{"compound": "orthorhombic Mg3Pd2Sn", "space_group": "No. 65", "method": "DFT-r2SCAN", "electronic DOS at the Fermi energy [per eV per atom]": 0.24}
{"compound": "orthorhombic CoY3Zn2", "space_group": "No. 62", "method": "DFT-r2SCAN", "electronic DOS at the Fermi energy [per eV per atom]": 0.57}